With r2SCAN+rVV10, we obtain for LiCaAlN2 (P21/c) an enthalpy of formation of -1.27 eV/atom. With DFT (LDA), we obtain for LiMgBi (P4/nmm) (remark: doubtful: it includes the strain energy of another functional's geometry) an enthalpy of formation of -0.42 eV/atom.